ScRb₂SbSe₄ (space group No. 166) by r2SCAN, harmonic, at constant volume → Cv (r2SCAN, harmonic, T = 298 K) 193.6 J/(mol K)
Al₂ZnTe₄ (space group No. 82) by r2SCAN+rVV10, harmonic, at constant volume → Cv (r2SCAN, harmonic, T = 298 K) 163.1 J/(mol K)
CrO₂ (space group No. 60) by r2SCAN, harmonic, at constant volume → Cv (r2SCAN, harmonic, T = 298 K) 54.0 J/(mol K)
CsIOF4 (space group Pnma) by r2SCAN+rVV10, harmonic, at constant volume → Cv (r2SCAN, harmonic, T = 298 K) 149.1 J/(mol K)
Pd3Te2 (space group R32) by r2SCAN, harmonic, at constant volume → Cv (r2SCAN, harmonic, T = 298 K) 120.5 J/(mol K)
Al₂CuAgTe₄ (space group No. 82) by r2SCAN, harmonic, at constant volume → Cv (r2SCAN, harmonic, T = 298 K) 188.0 J/(mol K)
CuCd2GaTe4 (space group I-4) by r2SCAN, harmonic, at constant volume → Cv (r2SCAN, harmonic, T = 298 K) 193.6 J/(mol K)
Zn4SeS3 (space group P-43m) by r2SCAN+rVV10, harmonic, at constant volume → Cv (r2SCAN, harmonic, T = 298 K) 181.6 J/(mol K)
Cd(OH)Cl (space group P63mc) by r2SCAN+rVV10, harmonic, at constant volume → Cv (r2SCAN, harmonic, T = 298 K) 74.4 J/(mol K)
BeGeAs2 (space group I-42d) by r2SCAN, harmonic, at constant volume → Cv (r2SCAN, harmonic, T = 298 K) 84.8 J/(mol K)
Pd₅Ca (space group No. 191) by r2SCAN, harmonic, at constant volume → Cv (r2SCAN, harmonic, T = 298 K) 143.4 J/(mol K)
Au₇K₃ (space group No. 65) by r2SCAN, harmonic, at constant volume → Cv (r2SCAN, harmonic, T = 298 K) 245 J/(mol K)